Computed values

Formula; Space group; Theory; Result
Y6GeS5; C2/m, No. 12; r²SCAN; "plasma frequency 5.01 eV; rms Fermi velocity 7.55 ×10⁵ m/s; resistivity times mean free path 15.4 ×10⁻¹⁶ Ω m²; lowest plasma frequency 4.89 eV; highest plasma frequency 5.18 eV; resistivity times mean free path along best axis 14.7 ×10⁻¹⁶ Ω m²"
Sr3Zn11; Immm; r²SCAN; "plasma frequency 4.05 eV; rms Fermi velocity 5.62 ×10⁵ m/s; resistivity times mean free path 18.2 ×10⁻¹⁶ Ω m²; lowest plasma frequency 3.63 eV; highest plasma frequency 4.56 eV; resistivity times mean free path along best axis 14.1 ×10⁻¹⁶ Ω m²"
Tl2ZnV3F12; C2/m, No. 12; r2SCAN+U; "plasma frequency 0.69 eV; rms Fermi velocity 1.53 ×10⁵ m/s; resistivity times mean free path 166 ×10⁻¹⁶ Ω m²; lowest plasma frequency 0.04 eV; highest plasma frequency 1.20 eV; resistivity times mean free path along best axis 55.7 ×10⁻¹⁶ Ω m²"
Ba4Ir; Fdd2, No. 43; r²SCAN; "plasma frequency 1.78 eV; rms Fermi velocity 3.36 ×10⁵ m/s; resistivity times mean free path 54.3 ×10⁻¹⁶ Ω m²; lowest plasma frequency 1.66 eV; highest plasma frequency 1.89 eV; resistivity times mean free path along best axis 47.0 ×10⁻¹⁶ Ω m²"
Mg3Ag4Zn2; C2/m; r²SCAN; "plasma frequency 7.82 eV; rms Fermi velocity 12.7 ×10⁵ m/s; resistivity times mean free path 10.6 ×10⁻¹⁶ Ω m²; lowest plasma frequency 7.07 eV; highest plasma frequency 8.17 eV; resistivity times mean free path along best axis 9.88 ×10⁻¹⁶ Ω m²"
Sc2NiSi2; C2/m, No. 12; r²SCAN; "plasma frequency 2.83 eV; rms Fermi velocity 3.43 ×10⁵ m/s; resistivity times mean free path 22.5 ×10⁻¹⁶ Ω m²; lowest plasma frequency 2.49 eV; highest plasma frequency 3.06 eV; resistivity times mean free path along best axis 19.5 ×10⁻¹⁶ Ω m²"
Cs2AgPbF6; Fm-3m; r²SCAN; "plasma frequency 2.26 eV; rms Fermi velocity 4.94 ×10⁵ m/s; resistivity times mean free path 47.4 ×10⁻¹⁶ Ω m²"
Sc8Ni2Au; C2/m, No. 12; r²SCAN; "plasma frequency 2.07 eV; rms Fermi velocity 2.12 ×10⁵ m/s; resistivity times mean free path 25.9 ×10⁻¹⁶ Ω m²; lowest plasma frequency 1.13 eV; highest plasma frequency 2.96 eV; resistivity times mean free path along best axis 13.8 ×10⁻¹⁶ Ω m²"
Y6Ir2AuTe3; C2/m, No. 12; r2SCAN+rVV10; "plasma frequency 2.80 eV; rms Fermi velocity 4.27 ×10⁵ m/s; resistivity times mean free path 29.2 ×10⁻¹⁶ Ω m²; lowest plasma frequency 2.68 eV; highest plasma frequency 3.03 eV; resistivity times mean free path along best axis 26.1 ×10⁻¹⁶ Ω m²"
Ru3RhAl4; P4/mmm, No. 123; r²SCAN; "plasma frequency 6.16 eV; rms Fermi velocity 5.47 ×10⁵ m/s; resistivity times mean free path 8.45 ×10⁻¹⁶ Ω m²; lowest plasma frequency 4.71 eV; highest plasma frequency 6.78 eV; resistivity times mean free path along best axis 6.88 ×10⁻¹⁶ Ω m²"
Zr3Rh4Cu; Pmmm; r²SCAN; "plasma frequency 4.10 eV; rms Fermi velocity 5.58 ×10⁵ m/s; resistivity times mean free path 17.1 ×10⁻¹⁶ Ω m²; lowest plasma frequency 3.46 eV; highest plasma frequency 5.00 eV; resistivity times mean free path along best axis 11.1 ×10⁻¹⁶ Ω m²"
Ca3Ni2O7; Cmc21, No. 36; r2SCAN+U; "plasma frequency 0.54 eV; rms Fermi velocity 0.99 ×10⁵ m/s; resistivity times mean free path 219 ×10⁻¹⁶ Ω m²; lowest plasma frequency 0.16 eV; highest plasma frequency 0.67 eV; resistivity times mean free path along best axis 153 ×10⁻¹⁶ Ω m²"
Pt5Cu; C2/m; r²SCAN; "plasma frequency 6.09 eV; rms Fermi velocity 4.32 ×10⁵ m/s; resistivity times mean free path 6.73 ×10⁻¹⁶ Ω m²; lowest plasma frequency 4.60 eV; highest plasma frequency 6.91 eV; resistivity times mean free path along best axis 5.19 ×10⁻¹⁶ Ω m²"
Mn22FeC6; Fm-3m, No. 225; r²SCAN; "plasma frequency 0.78 eV; rms Fermi velocity 0.67 ×10⁵ m/s; resistivity times mean free path 59.2 ×10⁻¹⁶ Ω m²; spin polarisation of current 9 %"
Mg2Fe12P7; Pm, No. 6; r²SCAN; "plasma frequency 1.21 eV; rms Fermi velocity 1.29 ×10⁵ m/s; resistivity times mean free path 47.2 ×10⁻¹⁶ Ω m²; lowest plasma frequency 0.94 eV; highest plasma frequency 1.47 eV; resistivity times mean free path along best axis 34.0 ×10⁻¹⁶ Ω m²"
Rb2Hg2SnI4; I4/mmm, No. 139; r2SCAN+rVV10; "plasma frequency 0.84 eV; rms Fermi velocity 4.42 ×10⁵ m/s; resistivity times mean free path 335 ×10⁻¹⁶ Ω m²; lowest plasma frequency 0.61 eV; highest plasma frequency 1.18 eV; resistivity times mean free path along best axis 219 ×10⁻¹⁶ Ω m²"